First-principles data

## Ba2As6O11 (space group P1)
r2SCAN meta-GGA results
electron density-of-states effective mass: 6.8 m_0
effective density of states for electrons at T = 300 K: 4.4e+20 cm⁻³
energy difference between the first and second conduction bands: 0.22 eV
hole eff. mass: 5.3 m_0
density of states effective mass of holes: 4.9 m_0
effective valence band density of states (300 K): 2.7e+20 cm⁻³

## rhombohedral MnTiF6 (manganese fluorotitanate) (space group R-3)
LDA+U results
net spin moment: 0.62 μB per atom

## monoclinic B10 Dy3 Fe2 (space group P2/m)
r2SCAN meta-GGA results
formation energy per atom: -0.56 eV atom⁻¹

## monoclinic Ba1 Cd2 Pd2 Sr2 (space group C2/c)
mTASK results
D(E) averaged from about 0.4 eV below to about 0.4 eV above EF: 0.426 states/eV per atom

## orthorhombic Ca1 Cd2 O4 Sr1 (space group Cmmm)
r2SCAN meta-GGA results
4d orbital population per Cd atom (occupied states): 10
occupied Cd 4d band center relative to the valence band maximum: -7.04 eV
2p orbital population per O atom (occupied states): 5.3
occupied O 2p band center relative to the valence band maximum: -1.62 eV

## trigonal LiBF4 (lithium borofluoride) (space group P3121)
r2SCAN meta-GGA results
ordinary refractive index: 1.296
nc: 1.299

## hexagonal F8 Ir1 Rb3 (space group P63mc)
r2SCAN meta-GGA results
distance between the nearest iridium and fluorine atoms: 1.93 Å
distance between the nearest rubidium and fluorine atoms: 2.80 Å

## monoclinic Al3 Cr4 Mg4 S16 Zn1 (space group P2/m)
HSE06 hybrid DFT results
formation energy per atom: -1.18 eV atom⁻¹

## tetragonal Ti8 Zn1(001) slab (space group I4/mmm), 7.8 Å film
PET-OMat-S (machine-learned potential) results
surface formation energy: 1.52 J/m^2

## Ta3MoZn8 (space group P3m1)
r2SCAN meta-GGA results
Zn–Zn nearest-neighbor distance: 2.40 Å
distance between the nearest tantalum and zinc atoms: 2.87 Å
distance between the nearest molybdenum and zinc atoms: 2.88 Å

## tetragonal AgInTe2 (silver indium ditelluride) (space group I-42d)
HSE06 with spin–orbit coupling results
thermopower of the undoped material at 600 K assuming DOS-proportional scattering: -664 μV K⁻¹
thermopower of the undoped material at 900 K assuming DOS-proportional scattering: -441 μV K⁻¹

## cubic Au1 Bi1 Sb1 (space group P213)
r2SCAN+rVV10 results
average volume per atom: 26.4 Å3/atom

## orthorhombic Pd1 Rh2 Te2 (space group Ibam)
r2SCAN meta-GGA results
EFG tensor eigenvalue Vzz for Pd: -9.60 ×10²¹ V/m²
palladium electric field gradient (EFG) asymmetry parameter: 0.50
magnitude of the Pd quadrupole coupling constant: 153 MHz
highest nuclear quadrupole resonance frequency of palladium: 44.0 MHz
EFG tensor eigenvalue Vzz for Rh: 5.36 ×10²¹ V/m²
rhodium electric field gradient (EFG) asymmetry parameter: 0.26

## trigonal Cd3 S2 Se4 Zn3 (space group P3m1)
PET-OMat-S (machine-learned potential) results
lowest optical phonon frequency at Γ (imaginary shown as negative): 26.10 cm^-1

## SrLaGaO4 (space group I4mm), La vacancy
r2SCAN with HSE06 band edges results
E_ZPL (electron capture, initial charge -2): 3.15 eV
lattice relaxation energy for electron capture by the -2 charge state: 1.20 eV
average phonon energy ⟨ħω⟩ for electron trapping at a defect of charge -2: 45 meV
lower-bound Huang-Rhys factor for capture of an electron by the defect with charge -2: 26.4
classical barrier for nonradiative electron capture in the -2 charge state: 0.79 eV
luminescence band maximum for radiative capture of an electron by the defect with charge -2: 1.95 eV

## monoclinic In2 N4 Sc1 Y1 (space group C2/m)
DFT (PBEsol) results
effective mass of electrons: 0.21 m_0

## junction between GaAs and In0.25Al0.75As0.3125P0.6875 (substrate: GaAs(110))
HSE06 with spin–orbit coupling results
Ec(second layer) - Ec(first layer): 0.072 eV
Ev(first layer) - Ev(second layer): 0.694 eV
calculated band gap Eg of the first layer: 1.304 eV
calculated band gap Eg of the second layer: 2.070 eV

## trigonal C1 Ge1 Hf3 N1 (space group P-3m1)
r2SCAN meta-GGA results
mean Bader basin volume V_Bader of Hf: 12.5 Å^3
mean Bader basin volume V_Bader of Ge: 22.5 Å^3
mean Bader basin volume V_Bader of C: 13.5 Å^3
mean Bader basin volume V_Bader of N: 12.3 Å^3

## orthorhombic Ba1 La2 O10 Ti3 (space group Cmcm), conduction electrons
HSE06 with spin–orbit coupling results
Seebeck coefficient (1e+18 cm⁻³ doping, 600 K): -534 μV K⁻¹
Seebeck coefficient (1e+19 cm⁻³ doping, 600 K): -336 μV K⁻¹
Seebeck coefficient (1e+20 cm⁻³ doping, 600 K): -141 μV K⁻¹

## rhombohedral C4 Mo1 Ti3 (space group R-3m)
r2SCAN meta-GGA results
mean Bader charge on titanium atoms: 1.80 e
mean Bader charge on molybdenum atoms: 1.54 e
mean Bader charge on carbon atoms: -1.73 e

## Li3Mn2NpSe6 (space group C2/m)
HSE06 hybrid DFT results
calculated band gap in one spin channel: 2.90 eV

## amorphous As–Se (47 at.% As and 53 at.% Se)
HSE06 hybrid DFT results
remark: a learned potential made the glass
calculated bandgap energy with band tails omitted: 2.10 eV

## LaAg8Zn4 (space group I4/mmm), La 3d core level, reference: fcc lanthanum, in space group 225
r2SCAN meta-GGA results
ΔBE (initial-state contribution): 0.34 eV

## Cs2Sn2O3 (space group Pnma)
r2SCAN+rVV10 results
electron density-of-states effective mass: 5.7 m_0
effective density of states for electrons at T = 300 K: 3.4e+20 cm⁻³
energy difference between the first and second conduction bands: 0.00 eV
hole eff. mass: 3.5 m_0
density of states effective mass of holes: 6.9 m_0
effective valence band density of states (300 K): 4.5e+20 cm⁻³